Calculated properties

Task: estimate the r2SCAN meta-GGA result for Hf3As2 [Pnma].
Answer: formation energy -1.02 eV/atom

Q: What does HSE06 hybrid DFT give for AlGa2InAs4 [I-4] (remark: doubtful: it includes the strain energy of another functional's geometry)?
A: The formation energy is -0.47 eV/atom.